Computed values

| Crystal | Functional | Remark | Phonon contribution to the thermal conductivity at 300 K [W/m·K] |
|---|---|---|---|
| amorphous FeCoScB (atomic ratio Fe:Co:Sc:B = 38:27:11:24) | DFT-r2SCAN | a learned potential made the glass; this method failed its lab check | 0.81 |
| amorphous FeHfWB (atomic ratio Fe:Hf:W:B = 57:13:10:20) | DFT-r2SCAN | a learned potential made the glass; this method failed its lab check | 0.52 |
| amorphous CoFeB (atomic ratio Co:Fe:B = 50:39:11) | DFT-r2SCAN | a learned potential made the glass; this method failed its lab check | 1 |
| amorphous FeCuSiB (atomic ratio Fe:Cu:Si:B = 82.6:1:3.1:13.3) | DFT-r2SCAN | a learned potential made the glass; this method failed its lab check | 0.97 |
| amorphous Co71B16Nb13 | DFT-r2SCAN | a learned potential made the glass; this method failed its lab check | 0.88 |
| amorphous FeNbB (atomic ratio Fe:Nb:B = 60:15:25) | DFT-r2SCAN | a learned potential made the glass; this method failed its lab check | 0.76 |